First-principles data

Crystal & Method & Valence-band offset (SiO$_{2}$ minus AlPO$_{4}$) [eV] & Conduction-band offset (SiO$_{2}$ minus AlPO$_{4}$) [eV] \\
\hline
P41212 SiO2(101) on P3121 AlPO4(0001) & r2SCAN+rVV10 with HSE06 band edges & -2.77 & -3.06 \\